Calculated properties

Al2GaP3 (space group I-4m2) by GFN1-xTB (tight binding) -> conventional cell volume 261.2 Å³, number of formula units Z 2, volume per atom 21.77 Å³
AgAuZn4 (space group F-43m) by r2SCAN -> conventional cell volume (Z = 4) 357.1 Å³
Br4Cs2F2Se (space group I4/mmm) by LDA -> conventional cell volume (18 atoms) 518.5 Å³
Ba5P3 (space group P63/mcm) by PET-MAD-S 1.6 (machine-learned potential) -> conventional cell volume (16 atoms) 563.8 Å³, volume per atom 35.24 Å³
N26TaTi24 (space group P3m1) by r2SCAN -> conventional cell volume (Z = 1) 486.0 Å³, volume per atom 9.530 Å³
La2O3Y (space group P-3m1) by WC -> conventional cell volume (6 atoms) 92.95 Å³
GaN by HSE06 -> conventional cell volume (4 atoms) 45.49 Å³
Fe2Pd8Te (space group C2/m) by r2SCAN -> conventional cell volume 335.9 Å³, number of atoms in the cell 22
As4In5P (space group I-4) by PBE -> conventional cell volume 583.8 Å³, number of formula units Z 2
SrNi2(AsO4)2·2H2O (space group C2/m) by r2SCAN+U -> conventional cell volume 390.3 Å³, number of formula units Z 2, volume per atom 10.27 Å³
Nb2S3Se (space group P3m1) by GFN1-xTB (tight binding) (remark: doubtful: it relaxed to a cell whose proportions differ from the given one's by over 8%) -> conventional cell volume 99.04 Å³, number of formula units Z 1
YZr2VO8 (space group P2/c) by r2SCAN -> conventional cell volume (24 atoms) 279.8 Å³, volume per atom 11.66 Å³
TlAlPAs (space group P3m1) by PBE+D3 -> conventional cell volume 101.6 Å³, number of atoms in the cell 4
As4Cd7P12SbSi8 (space group P1) by r2SCANh -> conventional cell volume (32 atoms) 703.4 Å³
Mn2Fe2Pt3 (space group Imm2) by MACE-MPA-0 (machine-learned potential) -> conventional cell volume 192.8 Å³, number of atoms in the cell 14
Cu2LaO2Te2Y (space group P4mm) by r2SCAN -> conventional cell volume 156.4 Å³, number of formula units Z 1